Simulation summary

According to HSE06, NiGeSi2P4 in I-4 has a unit cell volume of 283.0 Å³ and a number of formula units Z of 2.

According to r²SCAN, CaSO4 in I41/amd has a cell volume V of 296.9 Å³, a number of atoms in the cell of 24 and a volume per atom of 12.37 Å³.

According to PBEsol, Ti4CN3 in R-3m has a cell volume (hexagonal axes, 24 atoms) of 226.9 Å³.

At the MACE-MPA-0 (machine-learned potential) level, Fe3GaNi4 in Fmmm, no. 69 shows a volume of the unit cell (32 atoms) of 374.1 Å³.